First-principles data

r²SCAN+rVV10 run on NiCo3Al4 (P4/mmm) finished: cell volume = 90.40 Å³, number of atoms in the cell = 8, volume per atom = 11.30 Å³
SG4 run on Pd6Ni2AuSn3 (C2/m) finished: cell volume (Z = 2) = 366.4 Å³, volume per atom = 15.27 Å³
rVV10 run on monoclinic AlSCl (P21/m, #11) finished: cell volume = 144.8 Å³, number of formula units Z = 2
PBEsol run on monoclinic K6Au2Si5Ge3 (Pm, #6) finished: cell volume = 463.3 Å³, number of formula units Z = 1